AlB2-type HfB2 (P6/mmm) was studied in DFT (r2SCAN), where its unit cell volume equals 29.67 Å³ and its number of formula units Z equals 1.
Within DFT (r2SCAN), SrCaNBr (R-3m) is found to have a volume of the unit cell (hexagonal axes, Z = 6) of 536.9 Å³.